Computed values

- Cl₆KSr₂Tl [R3]: r²SCAN+rVV10 chlorine 3p band centre (filled states only, valence band top at zero) -1.44 eV
- AgCl₃RbTl [P2₁/m]: r²SCAN+rVV10 silver 4d band centre (filled states only, valence band top at zero) -2.13 eV, chlorine 3p occupation number per atom 5.6, chlorine 3p band centre (filled states only, valence band top at zero) -1.86 eV
- AuCeKSe₃ [Cmcm]: r²SCAN+rVV10 gold 5d band centre (filled states only, valence band top at zero) -3.70 eV, selenium 4p occupation number per atom 4.6, selenium 4p band centre (filled states only, valence band top at zero) -2.18 eV
- layered double perovskite Bi₂Cl₁₂Cs₄Mn: r²SCAN+U+rVV10 manganese 3d band centre (filled states only, valence band top at zero) -2.98 eV, chlorine 3p occupation number per atom 5.6, chlorine 3p band centre (filled states only, valence band top at zero) -2.18 eV
- Br₆CsInV [P312]: r²SCAN+U+rVV10 vanadium 3d band centre (filled states only, valence band top at zero) -0.76 eV, bromine 4p occupation number per atom 5.5, bromine 4p band centre (filled states only, valence band top at zero) -2.74 eV
- Cl₄In₂Mn [Pbam]: r²SCAN+U+rVV10 chlorine 3p band centre (filled states only, valence band top at zero) -3.45 eV
- CuScSeSnTe₂ [Cmcm]: r²SCAN selenium 4p band centre (filled states only, valence band top at zero) -3.45 eV
- Br₉Li₂Rb₃U [P-3m1]: r²SCAN+U bromine 4p band centre (filled states only, valence band top at zero) -1.70 eV
- Br₆SSn₄ [C2/m]: r²SCAN+rVV10 bromine 4p band centre (filled states only, valence band top at zero) -2.55 eV
- Br₈H₂MoTl [P-1]: r²SCAN+U+rVV10 hydrogen 1s band centre (filled states only, valence band top at zero) -6.09 eV, bromine 4p occupation number per atom 5.2, bromine 4p band centre (filled states only, valence band top at zero) -2.55 eV
- As₃PaRa₂ [C2/m]: r²SCAN+rVV10 arsenic 4p band centre (filled states only, valence band top at zero) -1.29 eV
- K3Na2SnBi3 [Ibca]: r²SCAN+rVV10 bismuth 6s band centre (filled states only, valence band top at zero) -10.12 eV, bismuth 6p occupation number per atom 4.2, bismuth 6p band centre (filled states only, valence band top at zero) -1.23 eV
- AgBaS₂SeY [Cmcm]: r²SCAN+rVV10 selenium 4p band centre (filled states only, valence band top at zero) -2.47 eV, sulfur 3p occupation number per atom 5.0, sulfur 3p band centre (filled states only, valence band top at zero) -2.17 eV
- Se₆Sn₂Ti [C2/m]: r²SCAN+rVV10 selenium 4p band centre (filled states only, valence band top at zero) -2.35 eV
- BaI₈Sn₃ [R-3m]: r²SCAN+rVV10 iodine 5p band centre (filled states only, valence band top at zero) -1.93 eV
- CsPu2Cl11 [Ibam]: r²SCAN+U chlorine 3p band centre (filled states only, valence band top at zero) -1.26 eV
- MgCdSnCl6 [P-31c]: r²SCAN+rVV10 chlorine 3p band centre (filled states only, valence band top at zero) -2.57 eV
- Ho₂Se₆Tl₂U [C2/m]: r²SCAN+rVV10 uranium 5f band centre (filled states only, valence band top at zero) -0.58 eV, selenium 4p occupation number per atom 4.5, selenium 4p band centre (filled states only, valence band top at zero) -2.39 eV
- Br₁₈Cs₂Nb₆Pb [R-3]: r²SCAN+rVV10 niobium 4d band centre (filled states only, valence band top at zero) -2.76 eV, bromine 4p occupation number per atom 5.3, bromine 4p band centre (filled states only, valence band top at zero) -3.52 eV
- As₂MgRb₂Yb [P-4m2]: r²SCAN+rVV10 arsenic 4s band centre (filled states only, valence band top at zero) -10.82 eV, arsenic 4p occupation number per atom 4.4, arsenic 4p band centre (filled states only, valence band top at zero) -2.71 eV
- CsI₆In₃Tl₂ [C2/m]: r²SCAN+rVV10 indium 5s band centre (filled states only, valence band top at zero) -3.07 eV, indium 5p occupation number per atom 1.0, iodine 5p occupation number per atom 5.3, iodine 5p band centre (filled states only, valence band top at zero) -2.20 eV
- AcCl₂H [P2₁/m]: r²SCAN chlorine 3p band centre (filled states only, valence band top at zero) -2.13 eV
- AcAgSSe [R-3m]: r²SCAN+rVV10 selenium 4p band centre (filled states only, valence band top at zero) -2.15 eV, sulfur 3p occupation number per atom 4.6, sulfur 3p band centre (filled states only, valence band top at zero) -1.76 eV
- Rb₂SSiTe₂ [P-1]: r²SCAN+rVV10 tellurium 5p band centre (filled states only, valence band top at zero) -1.05 eV, sulfur 3p occupation number per atom 4.7, sulfur 3p band centre (filled states only, valence band top at zero) -3.29 eV